Calculated properties

a learned potential, harmonic, at constant volume, on a structure that the potential relaxed and DFT didn't predicts that Y2NiPd3Ge4 [P-4m2] (element: Y) has a harmonic vibrational heat capacity at T = 298 K using a machine-learning force field (MLFF) of 237 J/(mol K).
a learned potential, harmonic, at constant volume, on a structure that the potential relaxed and DFT didn't gives Mg2B3H13 [Cc] a harmonic vibrational heat capacity at T = 298 K using a machine-learning force field (MLFF) of 180 J/(mol K).
a learned potential, harmonic, at constant volume, on a structure that the potential relaxed and DFT didn't predicts that KBSe2 [C2/c] (element: K) has a harmonic vibrational heat capacity at T = 298 K using a machine-learning force field (MLFF) of 85.2 J/(mol K).
a learned potential, harmonic, at constant volume, on a structure that the potential relaxed and DFT didn't predicts that NaLiZrF6 [P-31m] (element: Li) has a harmonic vibrational heat capacity at T = 298 K using a machine-learning force field (MLFF) of 189.0 J/(mol K).